{"compound": "Lu2SnSe", "space_group": "R-3m", "method": "AM05", "unit cell volume (hexagonal axes) [Å³]": 293.8, "number of formula units Z": 3, "volume per atom [Å³]": 24.49}
{"compound": "Nb2Mo3O14", "space_group": "R-3m", "method": "HSE06 hybrid DFT", "unit cell volume (hexagonal axes) [Å³]": 881.2, "number of formula units Z": 3}
{"compound": "niobium dioxide (NbO2)", "space_group": "Immm", "method": "r2SCAN meta-GGA", "unit cell volume (36 atoms) [Å³]": 478.4}
{"compound": "lanthanum tantalate (LaTaO4)", "space_group": "P-4m2", "method": "DFT (PBEsol)", "unit cell volume (6 atoms) [Å³]": 73.94}
{"compound": "Ti(CO3)2", "space_group": "P21/c", "method": "r2SCAN meta-GGA", "unit cell volume [Å³]": 203.2, "number of formula units Z": 2, "volume per atom [Å³]": 11.29}
{"compound": "CoRuAgCu", "space_group": "Pmm2", "method": "SevenNet-0 (machine-learned potential)", "unit cell volume (4 atoms) [Å³]": 55.32}
{"compound": "Ca2MgGe2", "space_group": "P4/mbm", "method": "r2SCAN meta-GGA", "unit cell volume [Å³]": 240.5, "number of atoms in the cell": 10, "volume per atom [Å³]": 24.05}
{"compound": "In4N3Br3", "space_group": "Cm", "method": "DFT (PBEsol)", "unit cell volume [Å³]": 444.0, "number of atoms in the cell": 20}